Calculated properties

Task: estimate the r2SCAN meta-GGA result for ordered Sn0.5Si0.5O2 in Cmmm.
Answer: largest Sn–ligand distance in the first coordination shell 2.073 angstrom